First-principles data

formula & symmetry & functional & cell volume per atom [A^3/atom] \\
\hline
tetragonal Au$_{5}$Zn$_{3}$ & P4/mmm & HSE & 16.3 \\
rhombohedral V$_{2}$InN & R$\bar{3}$m & r²SCAN & 13.1 \\
AcAg2BS4 & I222 & r²SCAN & 20.2 \\
ScMgAu4Al2 & R-3m & r²SCAN & 17.1 \\
tetragonal BaNiSn$_{3}$ & I4mm & GGA-PBEsol & 24.8 \\
orthorhombic La$_{2}$IrAgGe$_{4}$ & Amm2 & r²SCAN & 21.6 \\
trigonal HgGeTeO$_{6}$ & P312 & HSE & 12.4 \\
hexagonal NiIBr & P6$_{3}$mc & r2SCAN+U+rVV10 & 26.7 \\